DFT results

Within SevenNet-l3i5 (machine-learned potential), Sn$_{3}$PO$_{4}$F$_{3}$ in R3 is found to have a unit-cell volume (hexagonal axes) of 620.1 Å³, a number of atoms in the cell of 33 and a volume per atom of 18.79 Å³.